Computed values

Q: What does r2SCAN+rVV10 give for ordered Cd0.2Hg0.4Zn0.4Se (R3m)?
A: The volume of the unit cell (hexagonal axes, 30 atoms) is 784.1 Å³ and the volume per atom is 26.14 Å³.